| crystal | space group | method | result |
|---|---|---|---|
| scandium manganese germanide (ScMn2Ge4) | I4/mmm | HISS | cell volume 247.6 Å³; number of formula units Z 2 |
| LaAu2AgGa2 intermetallic | P-3m1 | r²SCAN+D3(BJ)+SOC | cell volume 120.4 Å³; number of formula units Z 1; volume per atom 20.07 Å³ |
| AgCNS | R3m | DFT (PBEsol) | cell volume (hexagonal axes, Z = 3) 260.2 Å³ |
| iron aluminum oxide (Fe4Al2O9) | P-3c1 | DFT (r2SCAN) | cell volume (Z = 2) 285.3 Å³ |
| Si3Ge2C | Cmc21 | DFT (LDA) | cell volume (24 atoms) 396.1 Å³ |
| potassium lutetium sulfide (KLuS2) | R-3m | DFT (PBEsol) | cell volume (hexagonal axes) 287.2 Å³; number of formula units Z 3 |
| yttrium nickel tungsten oxide (Y16NiW7O48) | P1 | DFT (r2SCAN) | cell volume 929.5 Å³; number of formula units Z 1 |
| LiPSe2 | P4/mmm | WC | cell volume (Z = 1) 72.81 Å³; volume per atom 18.20 Å³ |
| SnSi2Ge | P3m1 | PET-OMAD-S (machine-learned potential) | cell volume 95.96 Å³; number of formula units Z 1; volume per atom 23.99 Å³ |
| CaLaIrZn | Amm2 | PET-MAD-S 1.6 (machine-learned potential) | cell volume (Z = 2) 194.7 Å³ |
| CuSr4Li7Si4O16 | P-4 | DFT (r2SCAN) | cell volume 358.7 Å³; number of formula units Z 1 |
| TiIn3 intermetallic | I4/mmm | AM05 | cell volume (Z = 2) 165.4 Å³ |
| gallium oxide (GaO) | F-43m | DFT (PBEsol) | cell volume 108.0 Å³; number of atoms in the cell 8; volume per atom 13.50 Å³ |
| V4Mo intermetallic | R-3m | hybrid DFT (HSE06) | cell volume (hexagonal axes, Z = 3) 201.8 Å³ |
| hafnium germanide (Hf3Ge2) | P4/mbm | vdW-DF3-opt2 | cell volume (Z = 2) 185.5 Å³ |
| SnSSe | C2/m | CHGNet 0.3.0+D3(BJ) (machine-learned potential) | cell volume 282.3 Å³; number of formula units Z 4 |